SrCrF4 (No. 15)
functional: r²SCAN+U
volume of the unit cell (Z = 4): 352.3 Å³

GaSc4Al2N7 (No. 107)
functional: PBE
unit cell volume (28 atoms): 295.5 Å³

Pd3Pb2Te2 (Pmmn)
functional: r²SCAN+rVV10
unit cell volume (14 atoms): 330.7 Å³
volume per atom: 23.62 Å³

Sr4Se3 (No. 12)
functional: r2SCAN
volume of the unit cell (14 atoms): 488.0 Å³

NaSb2 (No. 227)
functional: r2SCAN
volume of the conventional unit cell (24 atoms): 723.5 Å³
volume per atom: 30.14 Å³

cubic perovskite KCoF3
functional: vdW-DF3-opt2
conventional cell volume: 66.60 Å³
number of atoms in the cell: 5

VMoB2 (No. 38)
functional: mBEEF
cell volume (8 atoms): 76.52 Å³

KNbS3 (No. 160)
functional: MS2
volume of the conventional unit cell (hexagonal axes, Z = 3): 355.4 Å³

SrCaHf2O6 (Pmm2)
functional: PBEsol
unit cell volume: 136.8 Å³
number of formula units Z: 1

La3As2S (No. 164)
functional: r2SCAN
unit-cell volume (Z = 1): 170.2 Å³

In (No. 166)
functional: PBEsol
cell volume (hexagonal axes, 3 atoms): 76.99 Å³

Cs2Al5F17 (No. 71)
functional: r²SCAN+rVV10
cell volume: 671.5 Å³
number of atoms in the cell: 48